Simulation summary

Within PET-OMat-S (machine-learned potential), SiGe₅N₈ (I4̄) is found to have a unit cell volume of 316.8 Å³, a number of formula units Z of 2 and a volume per atom of 11.31 Å³.

Sn2Ge4SiC (Fmm2) was studied in DFT (r2SCAN), where its unit cell volume equals 701.0 Å³ and its number of atoms in the cell equals 32.

Within DFT (r2SCAN), MgCoPt₂B (P4/mmm) is found to have a unit cell volume (Z = 1) of 66.15 Å³ and a volume per atom of 13.23 Å³.

K2ZnSiTe4 (I-42m) was studied in hybrid DFT (HSE06), where its unit cell volume (Z = 2) equals 520.0 Å³.

Within DFT-PBEsol, PbLaScO₄ (I4mm) is found to have a unit cell volume of 203.7 Å³ and a number of atoms in the cell of 14.

AlPO₄ (P2₁) was studied in DFT (r2SCAN), where its unit cell volume (Z = 2) equals 184.2 Å³.

Within revPBE+D3, fluorite-type LaH2 (Fm-3m) is found to have a unit cell volume of 174.0 Å³, a number of atoms in the cell of 12 and a volume per atom of 14.50 Å³.

MgNbVO₂F₈ (Cm) was studied in LDA+U, where its unit cell volume equals 347.5 Å³ and its number of formula units Z equals 2.